DFT results

r2SCAN predicts that rhombohedral Sr2NF in R-3m, rhombohedral (at a temperature of 300 K) has a median speed (heat carriers along the worst direction) of 1.5 km/s and a median lifetime (heat carriers along the worst direction) of 2.9 ps.

r2SCAN+rVV10 gives monoclinic CrMo2Se4S2 in Pc, monoclinic (at a temperature of 300 K) a median speed (heat carriers along the worst direction) of 1.4 km/s and a median lifetime (heat carriers along the worst direction) of 130 ps.

r2SCAN gives stillwellite-type SrBPO5 (at a temperature of 300 K) a median speed (heat carriers along the best direction) of 3.1 km/s and a median lifetime (heat carriers along the best direction) of 0.88 ps.

r2SCAN+rVV10 gives BiGeTe3 in P-31m (at 600 K) a median speed (heat carriers along the best direction) of 1.1 km/s and a median lifetime (heat carriers along the best direction) of 12 ps.

r2SCAN+U predicts that gamma-MnO2 in C2/m, monoclinic (at a temperature of 600 K) has a median speed (heat carriers along the best direction) of 3.9 km/s and a median lifetime (heat carriers along the best direction) of 5.2 ps.

r2SCAN+U gives rhombohedral MgNiCo3O8 in R-3m, rhombohedral (at a temperature of 300 K) a median speed (heat carriers along the worst direction) of 2.5 km/s and a median lifetime (heat carriers along the worst direction) of 20 ps.

r2SCAN gives tetragonal CeZnSbO in P4/nmm, tetragonal (at a temperature of 300 K) a median speed (heat carriers along the worst direction) of 1.4 km/s and a median lifetime (heat carriers along the worst direction) of 17 ps.

r2SCAN+rVV10 gives monoclinic Hf2ZrS6 in C2/m, monoclinic (at a temperature of 300 K) a median speed (heat carriers along the best direction) of 3.1 km/s and a median lifetime (heat carriers along the best direction) of 58 ps.

r2SCAN+U predicts that AgFeF5 in C2/c (at 300 K) has a median speed (heat carriers along the best direction) of 1.8 km/s and a median lifetime (heat carriers along the best direction) of 1.4 ps.

r2SCAN+rVV10 gives monoclinic AlCl3 in C2/m, monoclinic (at a temperature of 300 K) a median speed (heat carriers along the worst direction) of 1.7 km/s and a median lifetime (heat carriers along the worst direction) of 14 ps.

r2SCAN predicts that rhombohedral CdAl4As4Se in R3m, rhombohedral (at a temperature of 300 K) has a median speed (heat carriers along the best direction) of 1.9 km/s and a median lifetime (heat carriers along the best direction) of 34 ps.

r2SCAN+U predicts that K2CoV2O7 in P-421m (at 300 K) has a median speed (heat carriers) of 2.2 km/s.

r2SCAN+U predicts that orthorhombic Sr2CoInO5 in Cmc2_1, orthorhombic (at a temperature of 300 K) has a median speed (heat carriers along the best direction) of 1.9 km/s and a median lifetime (heat carriers along the best direction) of 3.2 ps.

r2SCAN gives triclinic CuTiO3 in P-1, triclinic (at a temperature of 300 K) a median speed (heat carriers along the worst direction) of 2.0 km/s and a median lifetime (heat carriers along the worst direction) of 9.1 ps.

r2SCAN+rVV10 gives orthorhombic AgSbS in Pnma, orthorhombic (at a temperature of 300 K) a median speed (heat carriers along the best direction) of 1.3 km/s and a median lifetime (heat carriers along the best direction) of 2.8 ps.

r2SCAN predicts that Gd5O4(SeO3)2Br3 in C2/m (at 300 K) has a median speed (heat carriers along the worst direction) of 1.2 km/s and a median lifetime (heat carriers along the worst direction) of 9.8 ps.